Computed values

DFT (r2SCAN) run on orthorhombic BaAg2SiSe4 (space group I222) finished: powder d_eff = 7.33 pm/V, d_max for E(2ω) ∥ E(ω) = 10.0 pm/V, Miller's rule coefficient Δ = 0.042 pm/V
DFT (r2SCAN) run on kesterite CZGeS (space group I-4) finished: powder d_eff = 36.9 pm/V, d_max for E(2ω) ∥ E(ω) = 50.5 pm/V, Miller's rule coefficient Δ = 0.099 pm/V